| compound | symmetry | functional | conventional cell volume [Å³] | number of atoms in the cell | volume per atom [Å³] |
|---|---|---|---|---|---|
| K₂NaTa₃O₉ | P3̄m1 | MACE-MPA-0 (machine-learned potential) | 194.1 | 15 | 12.94 |